DFT results

BaBiBO₄ (barium bismuth oxyborate) (space group P2₁/m, #11), temperature: 600 K | r2SCAN meta-GGA | ω at 50% κph accumulation: 40 cm^-1 | ω at 90% κph accumulation: 245 cm^-1
Rb₂CeAg₂Se₄ (space group C2/m, #12) | r²SCAN+rVV10 | elastic tensor component C11: 69.0 GPa | elastic tensor component C12: 18.9 GPa | elastic tensor component C13: 22.6 GPa | elastic tensor component C22: 69.7 GPa | elastic tensor component C23: 22.2 GPa | elastic tensor component C33: 52.7 GPa
Sr₃In₁₁ (space group Immm, #71), (100) facet, Sr₃In₁₁ termination above Sr₃In₁₁ | r2SCAN meta-GGA | specific surface energy: 0.55 J/m²
Ru₂PtGa₃ (space group P4/mmm, #123), (101) facet, 8.6 Å slab | PET-OMAD-S (machine-learned potential) | specific surface energy: 2.07 J/m²
Fr₂ZrW₃O₁₂ (space group C2, #5), vacancy on the Zr sublattice (VZr) | r²SCAN with HSE06 band edges | number of unpaired electrons in the +4 charge state: 2 | number of unpaired electrons in the +3 charge state: 3 | number of unpaired electrons in the +1 charge state: 1 | number of unpaired electrons in the 0 charge state: 2 | number of unpaired electrons in the -1 charge state: 1 | number of unpaired electrons in the -2 charge state: 0.00
amorphous 49.1ZnO·28.2SnO₂·12.9Al₂O₃·9.8In₂O₃ | r²SCAN+rVV10 (remark: a learned potential made the glass) | phonon heat capacity Cv(100 K) in the harmonic approximation: 0.192 J g⁻¹ K⁻¹ | phonon heat capacity Cv(150 K) in the harmonic approximation: 0.285 J g⁻¹ K⁻¹ | phonon heat capacity Cv(200 K) in the harmonic approximation: 0.358 J g⁻¹ K⁻¹ | phonon heat capacity Cv(250 K) in the harmonic approximation: 0.414 J g⁻¹ K⁻¹ | phonon heat capacity Cv(300 K) in the harmonic approximation: 0.454 J g⁻¹ K⁻¹ | phonon heat capacity Cv(400 K) in the harmonic approximation: 0.506 J g⁻¹ K⁻¹
Y5Mg4Pt2 (space group Pbam) | r2SCAN meta-GGA | Y 4d partial density of states at the Fermi level per eV per Y atom: 1.28 | Pt 5d partial density of states at the Fermi level per eV per Pt atom: 0.12
BaGaAlSe₄ (space group P4/nbm, #125), temperature: 600 K | r²SCAN+rVV10 | median mean free path of heat carriers: 10 nm | v_median of heat-carrying phonons: 1.8 km s⁻¹ | κ-weighted median phonon relaxation time: 5.8 ps
Nb₃Co₈Zn (space group P3m1, #156) | SCAN+rVV10 (remark: doubtful: it includes the strain energy of another functional's geometry) | E_f: -0.07 eV per atom
FePd₄Cu (space group Cmmm, #65) | r2SCAN meta-GGA | EFG tensor eigenvalue Vzz for Fe: -2.13 ×10²¹ V/m² | asymmetry parameter of the electric field gradient at Fe: 0.67 | EFG tensor eigenvalue Vzz for Cu: -2.08 ×10²¹ V/m² | asymmetry parameter of the electric field gradient at Cu: 0.27 | magnitude of the Cu quadrupole coupling constant: 11.1 MHz | highest pure quadrupole resonance frequency of copper: 5.60 MHz
La₃InO₆ (space group Cmc2₁, #36), interstitial La (Laᵢ) | r²SCAN with HSE06 band edges (remark: further charges may be stable) | E_ZPL (hole capture, initial charge +1): 2.63 eV | structural relaxation energy after a defect of charge +1 captures a hole: 1.10 eV | average phonon energy ⟨ħω⟩ for hole trapping at a defect of charge +1: 41 meV | lower-bound estimate of the Huang–Rhys parameter S for hole trapping in charge state +1: 27.2 | classical energy barrier for hole capture by multiphonon emission at charge +1: 0.53 eV | peak emission energy Eem for hole capture at charge +1 (if radiative): 1.53 eV
ordered Ga₀.₂₅Al₀.₇₅N (space group Pmn2₁, #31) | r2SCAN meta-GGA | phonon free energy at 50 K: 94 meV atom⁻¹ | phonon free energy at 100 K: 93 meV atom⁻¹ | phonon free energy at 200 K: 89 meV atom⁻¹ | phonon free energy at 298 K: 80 meV atom⁻¹ | phonon free energy at 600 K: 23 meV atom⁻¹ | phonon free energy at 1000 K: -106 meV atom⁻¹